Calculated properties

When Re_Mo in 2H-MoSe2 (in the growth that favours it most) is calculated with r2SCAN+rVV10 with HSE06 band edges (remark: The perfect crystal gains by a distortion that a defect or a carrier set off in another calculation, so it is probably unstable at 0 K, and these numbers are for the undistorted form), the formation energy with the Fermi level at midgap is 0.71 eV.
We ran r2SCAN with HSE06 band edges on V_Sn in orthorhombic SnZnAsP (#24) (in the growth that favours it most) and found that its formation energy with the Fermi level at midgap is 1.74 eV.
When Li on Sr's site in rock-salt SrS (Fm-3m) (in the growth that favours it most) is calculated with r2SCAN+rVV10 with HSE06 band edges, the formation energy with the Fermi level at midgap is 0.57 eV.
When Zn_i in cubic BeZn3Te4 (#215) (in the growth that favours it most) is calculated with r2SCAN+rVV10 with HSE06 band edges (remark: further charges may be stable), the formation energy with the Fermi level at midgap is 2.90 eV.
When Li on Mg's site in Cu2MgSiSeS3 (Cm) (in the growth that favours it most) is calculated with r2SCAN with HSE06 band edges, the formation energy with the Fermi level at midgap is -0.41 eV.
When H_i in beta-ThCl4 (in the growth that favours it most) is calculated with r2SCAN+rVV10 with HSE06 band edges, the formation energy with the Fermi level at midgap is 1.71 eV.
We ran r2SCAN+rVV10 with HSE06 band edges on interstitial Ge in Y4GeTe4 (C2/m) (in the growth that favours it most) (remark: further charges may be stable) and found that its formation energy with the Fermi level at midgap is 1.00 eV.
We ran r2SCAN+rVV10 with HSE06 band edges on N on Se's site in BaCu2GeSe4 (P3121) (site 6c at 0.11 0.77 0.5, in the growth that favours it most) and found that its formation energy with the Fermi level at midgap is 2.48 eV.